DFT (r2SCAN) run on tetragonal Ti₂ZnB₂ [I4₁/amd] finished: total spin moment = 0.00 μB per formula unit
hybrid DFT (HSE06) run on tetragonal AgBiOTe [P4/nmm] finished: magnetic moment per formula unit = 0.00 μB
r²SCANh run on LuCuTe2 [P3m1] finished: magnetic moment = 0.00 μB per formula unit
r²SCAN+U run on monoclinic KBa₂CoO₄ [C2/c] finished: net magnetic moment = 4.0 μB/formula unit
DFT (r2SCAN) run on trigonal RhCo₂Ag [P3m1] (remark: another spin order may be lower) finished: total spin moment = 4.32 μB per formula unit
DFT (r2SCAN) run on orthorhombic NbMnP [Pnma] (remark: other calculations of this phase find no net moment) finished: net magnetic moment = 1.63 μB/formula unit
r²SCAN+rVV10 run on orthorhombic Cd₃GaSb₃ [C222₁] finished: net magnetic moment = 0.00 μB per formula unit
rev-vdW-DF2 run on trigonal AlZr₄RuI₄ [P3̄m1] finished: total magnetic moment = 0.00 μB per formula unit
B3LYP run on paraelectric lithium tantalate finished: net magnetic moment = 0.00 μB/formula unit
r²SCAN+rVV10 run on Cs7Sr17I39 [P1] finished: net magnetic moment = 0.00 μB/formula unit
r²SCAN+D4 run on orthorhombic titanium oxybromide (TiOBr) [Pmmn] (remark: in its own antiferromagnetic order) finished: total magnetic moment = 0.00 μB per formula unit
DFT (r2SCAN) run on hexagonal Sc₄CuS₂ [P6₃/mmc] (remark: the magnetic order is undecided) finished: net moment = 0.00 μB per formula unit
OFR2 run on monoclinic Hf₂Co₃Ni₄ [C2/m] (remark: other calculations of this phase find no net moment) finished: net magnetic moment = 3.55 μB per formula unit
r²SCAN+D4 run on triclinic (H₃O)HPCl₃ [P1] finished: total magnetic moment = 0.00 μB/formula unit
DFT (r2SCAN) run on orthorhombic silicon diselenide (SiSe₂) [Ibam] finished: net moment per formula unit = 0.00 μB
DFT (r2SCAN) run on rhombohedral Mo₃S₃Br [R3̄] finished: magnetic moment per formula unit = 0.00 μB
TASK run on Sr4ZnCuO6 [C2/m] (remark: another spin order may be lower) finished: total spin moment per formula unit = 1.00 μB
r²SCAN+rVV10 run on monoclinic C₁₆H₁₂CuN₄O₄ [C2/c] finished: net magnetic moment = 1.00 μB/formula unit
hybrid DFT (HSE06) run on monoclinic TiVO₄ [C2/m] finished: net magnetic moment per formula unit = 1.00 μB
r²SCAN+U+rVV10 run on triclinic Li₁₃Cr₅O₁₈ [P1̄] finished: magnetic moment = 7.00 μB/formula unit
r²SCAN+U run on monoclinic V₂P₂O₇ [C2/m] finished: total spin moment per formula unit = 0.00 μB
DFT (r2SCAN) run on rhombohedral CsHgIn₆ [R3̄m] finished: total spin moment = 0.00 μB per formula unit
r²SCAN+U run on VP4O12 [P21] finished: total spin moment = 1.00 μB/formula unit
DFT-LDA run on KMoTl2F6 [Fm-3m] finished: magnetic moment = 3.0 μB per formula unit